{"compound": "Br4CsKPd", "space_group": "Pmmm, no. 47", "method": "PET-OMAD-S (machine-learned potential)", "conventional cell volume [Å³]": 258.8, "number of formula units Z": 1}
{"compound": "tetragonal CdP2", "method": "r²SCAN+rVV10", "cell volume (Z = 8) [Å³]": 553.9}
{"compound": "S2Zr", "space_group": "Fd-3m, no. 227", "method": "r2SCAN", "unit cell volume [Å³]": 1145, "number of atoms in the cell": 48}
{"compound": "B4NaNb", "space_group": "P6/mmm, no. 191", "method": "r2SCAN", "cell volume V [Å³]": 61.86, "number of atoms in the cell": 6}
{"compound": "α-Ta2C", "space_group": "P-3m1", "method": "vdW-DF-C09", "unit cell volume (3 atoms) [Å³]": 40.96, "volume per atom [Å³]": 13.65}
{"compound": "Mg6STe5", "space_group": "P3m1, no. 156", "method": "PET-MAD-S 1.6 (machine-learned potential)", "cell volume V [Å³]": 380.6, "number of formula units Z": 1}
{"compound": "Na4SnO4", "space_group": "P-421c", "method": "r2SCAN", "volume of the conventional unit cell [Å³]": 246.8, "number of formula units Z": 2}
{"compound": "RbBiSe2", "space_group": "R-3m", "method": "SevenNet-l3i5 (machine-learned potential)", "volume of the conventional unit cell (hexagonal axes, 12 atoms) [Å³]": 396.0, "volume per atom [Å³]": 33.00}
{"compound": "CsKMg4Rb2Sb4", "space_group": "I4mm, no. 107", "method": "PET-OMAD-S (machine-learned potential)", "volume of the unit cell [Å³]": 797.2, "number of atoms in the cell": 24, "volume per atom [Å³]": 33.22}
{"compound": "MgN3TaZn", "space_group": "C2/m, no. 12", "method": "HSE06", "conventional cell volume (Z = 4) [Å³]": 249.8, "volume per atom [Å³]": 10.41}
{"compound": "ScAu", "space_group": "Pm-3m", "method": "LAK", "unit cell volume (2 atoms) [Å³]": 40.22}
{"compound": "Mg2SeTe", "space_group": "I-42d, no. 122", "method": "r2SCAN", "unit cell volume [Å³]": 477.0, "number of atoms in the cell": 16, "volume per atom [Å³]": 29.81}
{"compound": "CNb", "space_group": "P-6m2, no. 187", "method": "PET-MAD-S 1.6 (machine-learned potential)", "unit cell volume [Å³]": 23.32, "number of atoms in the cell": 2}
{"compound": "N5TiZr4", "space_group": "R-3m, no. 166", "method": "r2SCAN", "cell volume (hexagonal axes) [Å³]": 347.3, "number of atoms in the cell": 30}
{"compound": "AsClHg3S4", "space_group": "P6_3mc, no. 186", "method": "PBE0", "cell volume V (Z = 2) [Å³]": 473.2}
{"compound": "GeO6PbZn2", "space_group": "R3, no. 146", "method": "MACE-MPA-0 (machine-learned potential)", "unit cell volume (hexagonal axes) [Å³]": 341.4, "number of formula units Z": 3, "volume per atom [Å³]": 11.38}